Simulation summary

* Cs₂KLuH₆ [Fm3̄m]: r2SCAN volume of the unit cell (Z = 4) 856.0 Å³
* Ta₅Ni [C2/m]: PET-OMat-S (machine-learned potential) volume of the unit cell 205.4 Å³, number of atoms in the cell 12
* TiCu2Ag2Al [Amm2]: PET-MAD-S 1.6 (machine-learned potential) volume of the unit cell (12 atoms) 175.6 Å³, volume per atom 14.63 Å³
* K₂CuTaSe₄ [Fddd]: r2SCAN+rVV10 volume of the unit cell (Z = 8) 1821 Å³, volume per atom 28.46 Å³
* TaVN₂ [Pmn2₁]: PET-MAD-S 1.6 (machine-learned potential) volume of the unit cell (Z = 2) 94.00 Å³
* TlAgMg₂₄Cd₆O₃₂ [Cm]: r2SCANh volume of the unit cell 1633 Å³, number of atoms in the cell 128
* CdHg₃S₄ [P4̄3m]: PBEsol volume of the unit cell 202.8 Å³, number of formula units Z 1, volume per atom 25.35 Å³
* Mo2MnS2Se4 [P3m1]: rVV10 (remark: not the ground state) volume of the unit cell (9 atoms) 182.9 Å³
* ScHfMo₄ [F4̄3m]: r2SCAN volume of the unit cell 431.1 Å³, number of formula units Z 4
* Mg₂CdZnO₄ [Pm]: PBE volume of the unit cell (8 atoms) 106.7 Å³
* Cr₅Cu [Cmmm]: HSE06 volume of the unit cell (Z = 2) 134.8 Å³
* Mn₄Pd₃Ni [P4/mmm]: r2SCAN volume of the unit cell 115.0 Å³, number of atoms in the cell 8
* K5Pd7Sc5Te19 [P3m1]: r2SCAN+rVV10 volume of the unit cell 999.7 Å³, number of atoms in the cell 36
* Mg₂Si₂PAs₃ [C2]: PBEsol volume of the unit cell 361.7 Å³, number of atoms in the cell 16, volume per atom 22.61 Å³
* W₂Mo₃ [I4/mmm]: r2SCAN+SOC volume of the unit cell 157.4 Å³, number of atoms in the cell 10
* Sc₃Pd₂Sn₄ [P6̄]: rev-vdW-DF2 volume of the unit cell 197.1 Å³, number of formula units Z 1
* BaIrSO [P2₁/m]: r2SCAN volume of the unit cell (Z = 2) 166.3 Å³
* CsRbF2 [P4/mmm]: r2SCAN volume of the unit cell 99.95 Å³, number of formula units Z 1
* KBr [R3m]: LDA volume of the unit cell (hexagonal axes, Z = 6) 391.8 Å³
* C₂N₂S [Cmce]: optPBE-vdW volume of the unit cell (Z = 8) 801.9 Å³
* In₃NP₂ [P3m1]: HSE06 volume of the unit cell 264.4 Å³, number of atoms in the cell 12, volume per atom 22.03 Å³
* Sr₂PdZn₄Ga₃ [P4̄m2]: r2SCAN volume of the unit cell (Z = 1) 200.4 Å³
* PdIn₆Sb₂ [P6̄2m]: r2SCAN+rVV10 volume of the unit cell 225.3 Å³, number of atoms in the cell 9
* ZrWTi₂Ge₄ [I4̄m2]: r2SCAN volume of the unit cell 285.5 Å³, number of atoms in the cell 16